Calculated properties

Within r2SCAN+U, W4V3Mn8MgO24 (R3, #146) is found to have a volume of the conventional unit cell (hexagonal axes, 120 atoms) of 1326 Å³. Co2Lu3YMg3 (Pm, #6) was studied in r2SCAN, where its volume of the conventional unit cell equals 204.4 Å³, its number of formula units Z equals 1 and its volume per atom equals 22.71 Å³. Within PET-MAD-S 1.6 (machine-learned potential), SnCdPb2Te4 (Cmmm, #65) is found to have a unit-cell volume of 524.9 Å³ and a number of atoms in the cell of 16. PtKCsC2 (P3m1, #156) was studied in PET-OMat-S (machine-learned potential), where its conventional cell volume (5 atoms) equals 138.3 Å³. Ag6Ti2ZrHf3 (Cmm2, #35) was studied in HSE06, where its cell volume equals 451.1 Å³, its number of formula units Z equals 2 and its volume per atom equals 18.80 Å³. Within r2SCAN, TaHf2C (P2_1/m, #11) is found to have a volume of the conventional unit cell of 1338 Å³, a number of atoms in the cell of 80 and a volume per atom of 16.73 Å³. Within PET-OMAD-S (machine-learned potential), PtGe2 (Pnnm, #58) is found to have a unit cell volume of 104.5 Å³ and a number of formula units Z of 2. Within r2SCAN, NaLaSn2P4Se6S6 (P1, #1) is found to have a unit cell volume (20 atoms) of 500.6 Å³. Within PET-OMat-S (machine-learned potential), InFeO3 (P63/mmc) is found to have a volume of the conventional unit cell (10 atoms) of 123.0 Å³. Within HSEsol, Fe7C3 (Pnma, #62) is found to have a unit cell volume of 369.6 Å³ and a number of formula units Z of 4. WZnN2 (P6_3/mmc, #194) was studied in r2SCAN, where its unit cell volume (8 atoms) equals 79.44 Å³ and its volume per atom equals 9.930 Å³. Ca3PdAs4 (Immm) was studied in BEEF-vdW, where its cell volume V (16 atoms) equals 402.4 Å³. Within r2SCAN, LaCd2SbO6 (P-1) is found to have a cell volume V (Z = 2) of 269.0 Å³. Within r2SCAN, PbSnTi6 (Amm2, #38) is found to have a unit cell volume of 289.4 Å³ and a number of atoms in the cell of 16. Ge3Se7 (C2, #5) was studied in r2SCAN+rVV10, where its unit-cell volume equals 4387 Å³, its number of atoms in the cell equals 160 and its volume per atom equals 27.42 Å³. hcp Nb (P6_3/mmc, #194) was studied in r2SCAN, where its conventional cell volume equals 37.12 Å³, its number of atoms in the cell equals 2 and its volume per atom equals 18.56 Å³. Within LAK, NiNb2O6 (Pbcn) is found to have a volume of the unit cell of 412.6 Å³ and a number of atoms in the cell of 36. Within r2SCAN+rVV10, OsTh2Br2 (R-3m, #166) is found to have a volume of the unit cell (hexagonal axes, Z = 3) of 450.3 Å³. MoRb3I3Br3 (R3c, #161) was studied in r2SCAN+rVV10, where its unit cell volume (hexagonal axes, Z = 6) equals 2358 Å³. AgTlS (P4/nmm, #129) was studied in r2SCAN, where its cell volume (Z = 2) equals 143.8 Å³ and its volume per atom equals 23.96 Å³. Within PBEsol, NbVO4 (F222, #22) is found to have a cell volume of 286.7 Å³ and a number of atoms in the cell of 24. Hf15PbO32 (P1, #1) was studied in r2SCAN, where its volume of the conventional unit cell (Z = 1) equals 558.7 Å³ and its volume per atom equals 11.64 Å³. Rb6IBr5 (C2/m, #12) was studied in r2SCAN, where its conventional cell volume (24 atoms) equals 880.7 Å³. W3Ti2Ta (P4/mmm, #123) was studied in OFR2, where its conventional cell volume (6 atoms) equals 96.08 Å³.